DFT results

Calculations on KRbAuBr3I (space group Pm) with SOGGA11 yield a cell volume V of 358.2 Å³ and a number of atoms in the cell of 7.
With r2SCAN meta-GGA, we obtain for trigonal In3AlNAs3 (space group P3m1, trigonal) a unit-cell volume of 188.6 Å³, a number of atoms in the cell of 8 and a volume per atom of 23.58 Å³.
Calculations on tetragonal Pt5PbGe (space group P4/mmm, tetragonal) with DFT (PBEsol) yield a volume of the unit cell (7 atoms) of 116.3 Å³.
Calculations on tetragonal CeLu2In3 (space group P4/mmm, tetragonal) with DFT (PBEsol) yield a unit cell volume of 146.6 Å³ and a number of atoms in the cell of 6.
With r2SCAN meta-GGA, we obtain for hexagonal BaTaSe3 (space group P63/mmc, hexagonal) a unit-cell volume (10 atoms) of 266.7 Å³ and a volume per atom of 26.67 Å³.
Calculations on In2CS (space group I-42d) with DFT (PBEsol) yield a unit cell volume of 326.8 Å³ and a number of atoms in the cell of 16.
With DFT (PBE), we obtain for cubic RbLu2F7 (space group Fd-3m, cubic) a unit cell volume (Z = 8) of 1319 Å³.
Calculations on Ho2CdTe4 (space group Fd-3m) with r2SCAN meta-GGA yield a cell volume V (56 atoms) of 1971 Å³ and a volume per atom of 35.20 Å³.
Calculations on CaY2Cu3Si3 (space group P-6m2) with r2SCAN meta-GGA yield a unit cell volume of 172.3 Å³ and a number of formula units Z of 1.
Calculations on hexagonal ThRh2 (space group P63/mmc, hexagonal) with r2SCAN meta-GGA yield a cell volume V (6 atoms) of 113.6 Å³ and a volume per atom of 18.93 Å³.
With r2SCAN meta-GGA, we obtain for trigonal V13S24 (space group P-31m, trigonal) a unit cell volume (Z = 1) of 667.1 Å³ and a volume per atom of 18.03 Å³.
With optB88-vdW, we obtain for antifluorite Mg2Ge a unit cell volume of 260.6 Å³, a number of formula units Z of 4 and a volume per atom of 21.72 Å³.
Calculations on hexagonal Zr2Te (space group P63/mmc, hexagonal) with r2SCAN meta-GGA yield a volume of the unit cell of 147.4 Å³ and a number of atoms in the cell of 6.
With r²SCAN+rVV10, we obtain for monoclinic Rb2Au2UTe4 (space group C2/m, monoclinic) a volume of the conventional unit cell (Z = 2) of 613.8 Å³ and a volume per atom of 34.10 Å³.
With r2SCAN meta-GGA, we obtain for HgZnO2 (space group P3m1) a conventional cell volume of 171.1 Å³, a number of formula units Z of 3 and a volume per atom of 14.26 Å³.
Calculations on tetragonal ZnFeO2 (space group P4/mmm, tetragonal) with MACE-MPA-0 (machine-learned potential) yield a cell volume of 42.47 Å³, a number of atoms in the cell of 4 and a volume per atom of 10.62 Å³.